Computed values

| Compound | Symmetry | Theory | Result |
|---|---|---|---|
| Ba6GeSnO2 | P4/mmm | DFT (LDA) | volume of the conventional unit cell 302.6 Å³; number of atoms in the cell 10; volume per atom 30.26 Å³ |
| Mg2Hg2SSe3 | P3m1 | DFT-PBEsol | cell volume 212.7 Å³; number of formula units Z 1 |